Calculated properties

compound  space group  system  theory  remark  result
Tm(HCO2)3  R3m  holes  r²SCAN with spin–orbit coupling  -  Seebeck coefficient α for a doping density of 1e+18/cm³ at 900 K 857 μV/K; Seebeck coefficient α for a doping density of 1e+19/cm³ at 900 K 659 μV/K; Seebeck coefficient α for a doping density of 1e+20/cm³ at 900 K 460 μV/K; Seebeck coefficient α for a doping density of 1e+21/cm³ at 900 K 261 μV/K
half-Heusler ScNiBi  F-43m  mobile electrons  r²SCAN with spin–orbit coupling  The undoped crystal's own electrons and holes change the coefficient by 10 μV/K or more up to 10¹⁹ per cm³ at 300 K, up to 10²⁰ at 600 K and up to 10²⁰ at 900 K, and the second set's often at heavier doping and lower temperature too. Those values, of which some even have their sign reversed, hang on the gap, and on giving electrons and holes the same relaxation time. HSE06 gives these bands a gap of 0.18 eV  Seebeck coefficient α for a doping density of 1e+18/cm³ at 900 K -6 μV/K; Seebeck coefficient α for a doping density of 1e+19/cm³ at 900 K -24 μV/K; Seebeck coefficient α for a doping density of 1e+20/cm³ at 900 K -165 μV/K; Seebeck coefficient α for a doping density of 1e+21/cm³ at 900 K -156 μV/K
orthorhombic SrPbO3  Pnma  electrons  HSE06 with spin–orbit coupling  -  Seebeck coefficient α for a doping density of 1e+18/cm³ at 900 K -534 μV/K; Seebeck coefficient α for a doping density of 1e+19/cm³ at 900 K -338 μV/K; Seebeck coefficient α for a doping density of 1e+20/cm³ at 900 K -157 μV/K
LaTeF  P6$_3$/mmc  holes in the valence band  HSE06 with spin–orbit coupling  -  Seebeck coefficient α for a doping density of 1e+18/cm³ at 900 K 586 μV/K; Seebeck coefficient α for a doping density of 1e+19/cm³ at 900 K 390 μV/K; Seebeck coefficient α for a doping density of 1e+20/cm³ at 900 K 215 μV/K; Seebeck coefficient α for a doping density of 1e+21/cm³ at 900 K 103 μV/K
Ta$_2$O$_5$ (ditantalum pentoxide)  Pbam  holes in the valence band  r²SCAN with spin–orbit coupling  The holes are so heavy that they may hop rather than move in bands, which the calculation assumes  Seebeck coefficient α for a doping density of 1e+18/cm³ at 900 K 830 μV/K; Seebeck coefficient α for a doping density of 1e+19/cm³ at 900 K 632 μV/K; Seebeck coefficient α for a doping density of 1e+20/cm³ at 900 K 434 μV/K; Seebeck coefficient α for a doping density of 1e+21/cm³ at 900 K 236 μV/K
Y$_4$C$_3$  I-43d  mobile electrons  r²SCAN with spin–orbit coupling  The undoped crystal's own electrons and holes change the coefficient by 10 μV/K or more up to 10¹⁸ per cm³ at 900 K, and the second set's often at heavier doping and lower temperature too. Those values hang on the gap, and on giving electrons and holes the same relaxation time. r2SCAN usually makes a gap too narrow. HSE06 gives these bands a gap of 1.13 eV  Seebeck coefficient α for a doping density of 1e+18/cm³ at 900 K -233 μV/K; Seebeck coefficient α for a doping density of 1e+19/cm³ at 900 K -426 μV/K; Seebeck coefficient α for a doping density of 1e+20/cm³ at 900 K -247 μV/K; Seebeck coefficient α for a doping density of 1e+21/cm³ at 900 K -111 μV/K
LiReO$_2$F$_4$  P-42$_1$m  holes in the valence band  HSE06 with spin–orbit coupling  The holes are so heavy that they may hop rather than move in bands, which the calculation assumes  Seebeck coefficient α for a doping density of 1e+18/cm³ at 900 K 859 μV/K; Seebeck coefficient α for a doping density of 1e+19/cm³ at 900 K 660 μV/K; Seebeck coefficient α for a doping density of 1e+20/cm³ at 900 K 462 μV/K; Seebeck coefficient α for a doping density of 1e+21/cm³ at 900 K 260 μV/K
Bi$_2$O$_2$S (bismuth oxysulphide)  P-3m1  mobile electrons  HSE06 with spin–orbit coupling  -  Seebeck coefficient α for a doping density of 1e+18/cm³ at 900 K -712 μV/K; Seebeck coefficient α for a doping density of 1e+19/cm³ at 900 K -515 μV/K; Seebeck coefficient α for a doping density of 1e+20/cm³ at 900 K -327 μV/K; Seebeck coefficient α for a doping density of 1e+21/cm³ at 900 K -160 μV/K
Sn$_5$Se$_7$  C2/m  mobile electrons  r²SCAN with spin–orbit coupling  The undoped crystal's own electrons and holes change the coefficient by 10 μV/K or more up to 10²¹ per cm³ at 300 K, up to 10²¹ at 600 K and up to 10²¹ at 900 K, and the second set's often at heavier doping and lower temperature too. Those values, of which some even have their sign reversed, hang on the overlap, and on giving electrons and holes the same relaxation time. r2SCAN can close a real gap. HSE06 gives these bands no gap  Seebeck coefficient α for a doping density of 1e+21/cm³ at 900 K -19 μV/K
HP-potassium triborate  -  mobile electrons  r²SCAN with spin–orbit coupling  -  Seebeck coefficient α for a doping density of 1e+18/cm³ at 900 K -582 μV/K; Seebeck coefficient α for a doping density of 1e+19/cm³ at 900 K -385 μV/K; Seebeck coefficient α for a doping density of 1e+20/cm³ at 900 K -197 μV/K
magnesite (magnesium carbonate)  -  mobile electrons  r²SCAN with spin–orbit coupling  -  Seebeck coefficient α for a doping density of 1e+18/cm³ at 900 K -727 μV/K; Seebeck coefficient α for a doping density of 1e+19/cm³ at 900 K -528 μV/K; Seebeck coefficient α for a doping density of 1e+20/cm³ at 900 K -332 μV/K; Seebeck coefficient α for a doping density of 1e+21/cm³ at 900 K -151 μV/K
PdSO$_3$ (palladium(II) sulfite)  P2$_1$/m  mobile electrons  HSE06 with spin–orbit coupling  -  Seebeck coefficient α for a doping density of 1e+18/cm³ at 900 K -650 μV/K; Seebeck coefficient α for a doping density of 1e+19/cm³ at 900 K -452 μV/K; Seebeck coefficient α for a doping density of 1e+20/cm³ at 900 K -256 μV/K; Seebeck coefficient α for a doping density of 1e+21/cm³ at 900 K -95 μV/K